Computed values

| crystal | symmetry | method | unit cell volume (Z = 4) [Å³] | volume per atom [Å³] |
|---|---|---|---|---|
| Lu₃GaO₆ | Cmc2₁ | HSE06 | 504.8 | 12.62 |